{"formula": "ordered Mg0.5Hg0.5Se", "sg": "P3m1, No. 156", "xc": "r2SCAN+rVV10", "constant-volume heat capacity (Cv, 50 K) [J/(mol K)]": 20.6, "constant-volume heat capacity (Cv, 100 K) [J/(mol K)]": 34.2, "constant-volume heat capacity (Cv, 200 K) [J/(mol K)]": 44.4, "constant-volume heat capacity (Cv, 298 K) [J/(mol K)]": 47.2, "constant-volume heat capacity (Cv, 600 K) [J/(mol K)]": 49.2, "constant-volume heat capacity (Cv, 1000 K) [J/(mol K)]": 49.6}
{"formula": "Hf2NbRh6Zn3", "sg": "Immm, No. 71", "case": "uniaxial strain ε = -1.5% along [010]", "xc": "PBEsol+DMFT", "electronic heat capacity coefficient [mJ/(mol K²)]": 11.70}
{"formula": "Sr2Ni2Sn2N", "sg": "C2/m, No. 12", "xc": "PBEsol+DMFT", "electronic heat capacity coefficient [mJ/(mol K²)]": 11.053}
{"formula": "Ni2Rh", "sg": "Immm", "xc": "DFT-r2SCAN", "energy above the ground-state hull [meV/atom]": 6, "cohesive energy Ec [eV atom⁻¹]": 4.91, "density of states at the Fermi level [per eV per atom]": 0.75, "γ_band [mJ/(mol K²)]": 5.28, "calculated density [g/cm3]": 10.31}
{"formula": "Li3Pd2Sb", "sg": "I41/amd, No. 141", "xc": "DFT-r2SCAN", "energy above the ground-state hull [meV/atom]": 34, "cohesive energy Ec [eV atom⁻¹]": 3.15, "density of states at the Fermi level [per eV per atom]": 0.23, "γ_band [mJ/(mol K²)]": 3.18, "calculated density [g/cm3]": 6.42, "E_form (SOC) [eV atom⁻¹]": -0.571}
{"formula": "ZrTi2Zn3", "sg": "P4/mmm", "xc": "PBEsol+DMFT", "electronic heat capacity coefficient [mJ/(mol K²)]": 3.780}
{"formula": "ZrPd12Au6", "sg": "R-3, No. 148", "xc": "DFT-r2SCAN", "energy above the ground-state hull [meV/atom]": 0.0, "cohesive energy Ec [eV atom⁻¹]": 4.24, "density of states at the Fermi level [per eV per atom]": 0.39, "γ_band [mJ/(mol K²)]": 17.3, "calculated density [g/cm3]": 13.97, "E_form (SOC) [eV atom⁻¹]": -0.277}
{"formula": "Li3HoSb2", "sg": "P-3m1", "xc": "DFT-r2SCAN", "remark": "4f levels left out", "energy above the ground-state hull [meV/atom]": 0.0, "density of states at the Fermi level [per eV per atom]": 0.011, "γ_band [mJ/(mol K²)]": 0.18, "calculated density [g/cm3]": 5.64, "E_form (SOC) [eV atom⁻¹]": -0.959}